Computed values

[PET-OMat-S (machine-learned potential)] beta-manganese monoboride: cell volume V = 67.04 Å³, number of atoms in the cell = 8
[DFT (PBEsol)] stannic selenide in I4/mcm: unit-cell volume (Z = 4) = 296.9 Å³
[HSE12s] TaRuNiCu in P1̄: unit cell volume = 52.39 Å³, number of atoms in the cell = 4
[r2SCAN meta-GGA] PbMoO4 in I41/amd: volume of the unit cell (24 atoms) = 411.4 Å³
[SevenNet-0 (machine-learned potential)] ZrTi2NiSi4 in Pm: cell volume (8 atoms) = 126.1 Å³
[DFT-LDA] NbIrCu₄ in F4̄3m: cell volume = 291.9 Å³, number of atoms in the cell = 24
[DFT (PBEsol)] NaLaHf₂O₆ in P4/mmm: cell volume V (10 atoms) = 136.1 Å³
[DFT (PBEsol)] Cd₃ZnHgSeTe₄ in Pm: cell volume V = 632.9 Å³, number of formula units Z = 2
[r2SCAN+D3(BJ)] monoclinic arsenic(III) telluride: cell volume V = 581.6 Å³, number of formula units Z = 4, volume per atom = 29.08 Å³
[r2SCAN+rVV10] CdSnMg₂O₄ in Pmm2: volume of the conventional unit cell = 127.1 Å³, number of formula units Z = 1, volume per atom = 15.88 Å³
[r2SCAN+rVV10] Nd4CN3 in Pm-3m: conventional cell volume (8 atoms) = 139.4 Å³
[r2SCAN+rVV10] CsLiSnBr₆ in P312: volume of the unit cell = 330.8 Å³, number of atoms in the cell = 9
[r2SCAN meta-GGA] alpha-quartz germanium oxide: cell volume = 122.5 Å³, number of atoms in the cell = 9
[r2SCAN meta-GGA] LiAl₅Te₈ in P4̄2m: unit cell volume (14 atoms) = 445.1 Å³, volume per atom = 31.79 Å³
[DFT (PBEsol)] Sc₄AlC₂Sb in P6̄m2: cell volume = 138.9 Å³, number of formula units Z = 1
[MACE-MPA-0 (machine-learned potential)] Hf₂NbTiO₈ in P4̄m2: conventional cell volume = 131.3 Å³, number of formula units Z = 1
[DFT (PBEsol)] Sn2GeSe3 in P-3m1: volume of the unit cell = 148.0 Å³, number of formula units Z = 1
[MACE-MPA-0 (machine-learned potential)] lanthanum lutetium oxide in C2/m: volume of the conventional unit cell (Z = 4) = 296.0 Å³
[DFT (PBEsol)] LaYAg₃Zn in Cm: unit cell volume (Z = 2) = 259.1 Å³
[SevenNet-0 (machine-learned potential)] Y₃CoAl₃Si₂ in P6̄2m: cell volume (9 atoms) = 172.0 Å³
[r2SCAN meta-GGA] YAl₂B₂N₅ in Imm2: cell volume (20 atoms) = 189.5 Å³
[r2SCAN meta-GGA] AlGa₃SiO₈ in Cm: volume of the unit cell = 264.1 Å³, number of atoms in the cell = 26
[r2SCAN meta-GGA] Hf9Ni11 in I4/m: unit cell volume = 614.4 Å³, number of atoms in the cell = 40
[PET-MAD-S 1.6 (machine-learned potential)] W4Si3Ge in C2/m: conventional cell volume (16 atoms) = 238.8 Å³